DFT results

1. C26H38N4NiO4 (space group P-1): r2SCAN+rVV10 formation energy -0.2 eV per atom
2. Nb3VO10 (space group C2/c): r²SCAN formation energy -2.8 eV per atom